Computed values

| crystal | space group | system | method | remark | result |
|---|---|---|---|---|---|
| InGeSb | Cm | on the lattice of InGeBi | HSE06 | - | lowest zone-centre optic mode frequency (negative when imaginary) 29.45 cm^-1 |
| NaInTe2 | I4/mcm | - | r²SCAN+rVV10 | elastically unstable | stiffness matrix element C<sub>11</sub> 26.8 GPa; stiffness matrix element C<sub>12</sub> 30.0 GPa; stiffness matrix element C<sub>13</sub> 10.2 GPa; stiffness matrix element C<sub>33</sub> 73.1 GPa; stiffness matrix element C<sub>44</sub> 10.2 GPa; stiffness matrix element C<sub>66</sub> 13.5 GPa |
| PdAg | P-6m2 | - | r²SCAN | metallic, and in good metals electrons carry most of the heat | electronic thermal conductivity κ<sub>e</sub> at 300 K estimated using the Wiedemann-Franz law 210 W m-1 K-1; Pugh ratio (K/G) 3.10; longitudinal sound velocity 4.27 km s⁻¹; speed of sound (transverse waves) 2.03 km s⁻¹; average sound velocity 2.28 km s⁻¹; θ<sub>D</sub> 269 K; minimum lattice thermal conductivity 0.73 W m-1 K-1 |
| C₅H₉CdClN₂S₃ | P1̄, #2 | - | r²SCAN+rVV10 | - | stiffness matrix element C<sub>24</sub> -0.4 GPa; stiffness matrix element C<sub>25</sub> -0.9 GPa; stiffness matrix element C<sub>26</sub> 8.0 GPa; stiffness matrix element C<sub>34</sub> -0.8 GPa; stiffness matrix element C<sub>35</sub> 0.8 GPa; stiffness matrix element C<sub>36</sub> 1.1 GPa |
| BiPd<sub>3</sub>O<sub>6</sub> | Cmmm | - | r²SCAN | - | E<sub>f</sub> -0.71 eV atom⁻¹ |
| KAg<sub>2</sub>CuO<sub>2</sub> | I4/mmm | - | SOGGA | doubtful: the cell is unstable against strain in DFT | second-order elastic constant C<sub>11</sub> 4.40 GPa; second-order elastic constant C<sub>12</sub> 176.8 GPa; second-order elastic constant C<sub>13</sub> 43.39 GPa; second-order elastic constant C<sub>33</sub> 121.1 GPa; second-order elastic constant C<sub>44</sub> -23.73 GPa |
| C<sub>12</sub>H<sub>26</sub>Br<sub>2</sub>N<sub>2</sub>O<sub>2</sub> | P-1 | - | r²SCAN+rVV10 | - | average Bader volume per C atom 7.7 Å3; average Bader volume per H atom 5.8 Å3; average Bader volume per O atom 16.2 Å3; average Bader volume per N atom 9.8 Å3; average Bader volume per Br atom 40.5 Å3 |
| As2S5 | Fdd2 | (100) surface, ending in S (out of AsS) over As (out of AsS) and S, from the bulk band edges | r²SCAN+rVV10 | - | surface IP 6.08 eV |